First-principles data

Nb₃Sn on an AlGaSb₂(001) substrate by r2SCAN with HSE06 band edges (remark: this method failed its lab check) → Schottky barrier height for electrons 0.55 eV, Schottky barrier height for holes 0.29 eV
La₂Zr₂O₇(110) [Fd3̄m] with an YSi₂(112̄0) [P6/mmm] overlayer by r2SCAN+rVV10 with HSE06 band edges (remark: this method failed a lab check: a barrier's change between two metals on one substrate) → Schottky barrier height for electrons 1.69 eV, Schottky barrier height for holes 3.86 eV
1L InSe/Ga(010) interface by r2SCAN+rVV10 with HSE06 band edges (remark: this method failed a lab check: a barrier's change between two contacts, against spectra) → Schottky barrier height for electrons 0.28 eV, Schottky barrier height for holes 2.132 eV
Pt₂Si on a Si(001) substrate, with segregated Mg by r2SCAN with HSE06 band edges (remark: this method failed its lab check) → Schottky barrier height for electrons 0.50 eV, Schottky barrier height for holes 0.62 eV